Computed values

formula & symmetry & system & theory & (001) out-of-plane strain [%] \\
\hline
CrMo8 & I4/mmm & biaxially strained by -2% in the (001) plane & DFT-r2SCAN & 1.313 \\
Hf3Si2 & P4/mbm & -0.5% biaxial strain in the (001) plane & DFT-r2SCAN & 0.431 \\
GaSc2N3 & I4/mmm & biaxially strained by +2% in the (001) plane & DFT-HSE06 & -1.477 \\
Ba2InO3F & P4/nmm & -2% biaxial strain in the (001) plane & DFT-r2SCAN & 1.977 \\